Calculated properties

Within r²SCAN, Lu2Ge2O7 in C2/m is found to have a 5d orbital population per Lu atom (occupied states) of 1.1, an occupied Lu 5d band center relative to the valence band maximum of -2.53 eV, a 4f orbital population per Lu atom (occupied states) of 14, an occupied Lu 4f band center relative to the valence band maximum of -1.40 eV, a 4s orbital population per Ge atom (occupied states) of 0.5 and an occupied Ge 4s band center relative to the valence band maximum of -6.89 eV. Ca2MgIr2 in C2/c was studied in r²SCAN, where its 5d orbital population per Ir atom (occupied states) equals 8.6 and its barycentre of the filled part of the Ir 5d band referenced to the Fermi energy equals -2.14 eV. HfCuGa in P6̄m2 was studied in r²SCAN, where its 5d orbital population per Hf atom (occupied states) equals 3.1, its barycentre of the filled part of the Hf 5d band referenced to the Fermi energy equals -2.39 eV, its 3d orbital population per Cu atom (occupied states) equals 9.6, its barycentre of the filled part of the Cu 3d band referenced to the Fermi energy equals -3.61 eV, its 4s orbital population per Ga atom (occupied states) equals 1.1 and its barycentre of the filled part of the Ga 4s band referenced to the Fermi energy equals -7.07 eV. RaTa₆O₁₆ in Amm2 was studied in r²SCAN, where its 5d orbital population per Ta atom (occupied states) equals 2.3, its occupied Ta 5d band center relative to the valence band maximum equals -4.19 eV, its 2p orbital population per O atom (occupied states) equals 4.9 and its occupied O 2p band center relative to the valence band maximum equals -2.86 eV.